{"compound": "Th3RuAl5", "space_group": "P-62m, #189", "method": "DFT (PBEsol)", "formation energy from the elements [eV per atom]": -0.46}
{"compound": "Al4P3N", "system": "two-dimensional crystal", "method": "RPBE", "formation energy from the elements [eV per atom]": -0.21}
{"compound": "AlTaO4", "space_group": "Cmc21, #36", "method": "DFT (PBEsol)", "formation energy from the elements [eV per atom]": -2.72}
{"compound": "CsNa2NbS4", "space_group": "I-42m, #121", "method": "r2SCAN+rVV10", "formation energy from the elements [eV per atom]": -1.36}
{"compound": "SrRh4SnAs2", "space_group": "P4/mmm, #123", "system": "NSP calculation", "method": "DFT (r2SCAN)", "formation energy from the elements [eV per atom]": -0.70}
{"compound": "SrGe2OF4", "space_group": "I4/mmm, #139", "method": "DFT (r2SCAN)", "formation energy from the elements [eV per atom]": -2.58}
{"compound": "Li2AuGe", "space_group": "F-43m, #216", "method": "DFT (PBEsol)", "formation energy from the elements [eV per atom]": -0.51}
{"compound": "MgRhIr2", "space_group": "Imm2, #44", "method": "DFT (r2SCAN)", "formation energy from the elements [eV per atom]": -0.29}
{"compound": "Re5OsC2", "space_group": "P-3m1", "method": "DFT (r2SCAN)", "formation energy from the elements [eV per atom]": 0.00}
{"compound": "Pb3(BO3)F3", "space_group": "P1, #1", "method": "DFT (r2SCAN)", "formation energy from the elements [eV per atom]": -2.15}
{"compound": "Rb8Pd3Sb8", "space_group": "C2/m, #12", "method": "DFT (PBEsol)", "formation energy from the elements [eV per atom]": -0.43}
{"compound": "Na2PtAg3", "space_group": "R-3m, #166", "method": "DFT (r2SCAN)", "formation energy from the elements [eV per atom]": -0.15}
{"compound": "Pb2PtBr6", "space_group": "P21/c", "method": "r2SCAN+rVV10", "formation energy from the elements [eV per atom]": -0.75}
{"compound": "CsBiF4", "space_group": "P63/mmc, #194", "method": "hybrid DFT (HSE06)", "formation energy from the elements [eV per atom]": -2.58}
{"compound": "LiZn2", "space_group": "I41/amd, #141", "method": "DFT (r2SCAN)", "formation energy from the elements [eV per atom]": -0.15}
{"compound": "InGa2P3", "space_group": "P3m1, #156", "method": "PW91", "formation energy from the elements [eV per atom]": -0.34}
{"compound": "corundum-type Lu2S3", "method": "hybrid DFT (HSE06)", "formation energy from the elements [eV per atom]": -2.23}
{"compound": "Ba2La2ZnW2O12", "space_group": "R-3", "method": "DFT (r2SCAN)", "formation energy from the elements [eV per atom]": -2.98}
{"compound": "LuSeS2", "space_group": "Cmcm, #63", "method": "vdW-DF3-opt2", "formation energy from the elements [eV per atom]": -1.28}
{"compound": "NaAg4F5", "space_group": "R-3m", "method": "DFT (r2SCAN)", "formation energy from the elements [eV per atom]": -1.52}
{"compound": "CsAsH2", "space_group": "Amm2, #38", "method": "r2SCAN+rVV10", "formation energy from the elements [eV per atom]": -0.35}
{"compound": "LaF3", "space_group": "P63/mmc, #194", "method": "r2SCAN+rVV10", "formation energy from the elements [eV per atom]": -4.54, "experimental value": "LaF3 (P-3c1): formation enthalpy -1732 kJ/mol"}
{"compound": "LuYSb2", "space_group": "R-3m, #166", "method": "r2SCAN+rVV10", "formation energy from the elements [eV per atom]": -1.31}
{"compound": "PbZn19Sn2S19", "space_group": "P3m1", "method": "DFT (r2SCAN)", "formation energy from the elements [eV per atom]": -0.88}
{"compound": "NaGeNbO5", "space_group": "Cc, #9", "method": "r2SCAN+rVV10", "formation energy from the elements [eV per atom]": -2.44}
{"compound": "K2TlGaTe4", "space_group": "I-42m, #121", "method": "DFT (PBEsol)", "formation energy from the elements [eV per atom]": -0.58}
{"compound": "Nb2BiH2Te", "space_group": "R3m", "method": "DFT (PBE)", "formation energy from the elements [eV per atom]": -0.18}
{"compound": "L12-ordered Au3Cu", "method": "DFT (r2SCAN)", "formation energy from the elements [eV per atom]": -0.03, "experimental value": "Au3Cu (phase not stated): formation enthalpy -16.1 kJ/mol (298 K)"}
{"compound": "NbRu2Al", "space_group": "P4/mmm, #123", "method": "DFT (PBEsol)", "formation energy from the elements [eV per atom]": -0.57}
{"compound": "BaAlGe", "space_group": "P-6m2", "method": "PBE+D3(BJ)", "formation energy from the elements [eV per atom]": -0.49}
{"compound": "GaSiSe3", "space_group": "R-3, #148", "method": "HSE06+D3", "formation energy from the elements [eV per atom]": -0.54}
{"compound": "tetragonal double perovskite Sr2GaSbO6", "method": "DFT (PBE)", "formation energy from the elements [eV per atom]": -2.17}